Computed values

* Ba2ZrTe4 (space group I4/mmm): RPBE conventional cell volume (14 atoms) 562.7 Å³
* W5VN6 (space group No. 156): r²SCAN conventional cell volume 138.0 Å³, number of atoms in the cell 12
* S (space group No. 154): LDA conventional cell volume 62.26 Å³, number of atoms in the cell 3
* SrH2 (space group No. 225): r²SCAN conventional cell volume 201.2 Å³, number of atoms in the cell 12
* ordered Hf0.5Zr0.5O2 (space group No. 7): PBE conventional cell volume 137.4 Å³, number of atoms in the cell 12
* In2Ga4PAs5 (space group Pmm2): r²SCAN conventional cell volume 289.1 Å³, number of formula units Z 1
* TaNbO5 (space group No. 10): SevenNet-l3i5 (machine-learned potential) conventional cell volume 257.4 Å³, number of atoms in the cell 14
* Rh3IrAl4 (space group P4/mmm): CHGNet 0.3.0 (machine-learned potential) conventional cell volume (Z = 1) 109.0 Å³
* BaCuF4 (space group No. 36): r²SCAN (remark: doubtful: this method may have relaxed the cell to another structure than the given one) conventional cell volume (Z = 4) 338.9 Å³
* K2MoO2S2 (space group No. 15): r2SCAN+rVV10 conventional cell volume (28 atoms) 628.3 Å³
* Al3B3N5Sb (space group No. 8): LDA conventional cell volume 345.3 Å³, number of formula units Z 2
* La2Zn3Ge4 (space group No. 64): r²SCAN conventional cell volume 733.7 Å³, number of atoms in the cell 36, volume per atom 20.38 Å³
* V5Au (space group Cmmm): r²SCAN conventional cell volume (Z = 2) 165.9 Å³
* InAsO4 (space group I41/a): r2SCAN+rVV10 conventional cell volume 260.0 Å³, number of atoms in the cell 24
* GeP2 (space group Pa-3): PBEsol conventional cell volume 208.2 Å³, number of atoms in the cell 12
* GdCl4 (space group No. 12): r2SCAN+rVV10 conventional cell volume 612.8 Å³, number of formula units Z 4, volume per atom 30.64 Å³
* TlCr3V2S8 (space group Cm): r²SCAN conventional cell volume (28 atoms) 518.6 Å³, volume per atom 18.52 Å³
* Ca2Rh3Mg (space group No. 166): r2SCAN+D3(BJ) conventional cell volume (hexagonal axes) 326.5 Å³, number of atoms in the cell 18
* Pd2Cu2H (space group No. 123): r²SCAN conventional cell volume 55.85 Å³, number of formula units Z 1, volume per atom 11.17 Å³
* HfSiP (space group No. 129): r²SCAN conventional cell volume (Z = 2) 100.1 Å³, volume per atom 16.69 Å³
* AlGaAsSb (space group Cc): r²SCAN conventional cell volume 413.1 Å³, number of formula units Z 4
* W2Tc5Ge2 (space group No. 107): r²SCAN conventional cell volume (18 atoms) 261.9 Å³
* SnGeSe2 (space group R-3m): PBE conventional cell volume (hexagonal axes, 12 atoms) 301.3 Å³
* Sc4Ag3Rh (space group Im-3m): LDA conventional cell volume (Z = 2) 284.4 Å³
* delafossite AgInO2 (space group R-3m): revTPSS conventional cell volume (hexagonal axes) 178.0 Å³, number of formula units Z 3
* Cs3Bi2I6Cl3 (space group No. 164): BLYP (remark: it relaxed far from the starting structure) conventional cell volume (Z = 1) 876.5 Å³
* CoNiGeSi (space group No. 25): PBEsol conventional cell volume 47.28 Å³, number of atoms in the cell 4
* AgIn2SbTe2 (space group No. 119): HSE06+D3 conventional cell volume 392.5 Å³, number of atoms in the cell 12
* PbSiP2 (space group No. 156): PBE+D3(BJ) conventional cell volume (Z = 1) 101.4 Å³
* Al4NSb3 (space group Cm): r²SCAN conventional cell volume 401.9 Å³, number of formula units Z 2, volume per atom 25.12 Å³
* BeGe2Te (space group No. 160): r2SCAN+rVV10 conventional cell volume (hexagonal axes, 12 atoms) 272.0 Å³
* CoAl6 (space group No. 166): r²SCAN conventional cell volume (hexagonal axes, 21 atoms) 310.3 Å³, volume per atom 14.78 Å³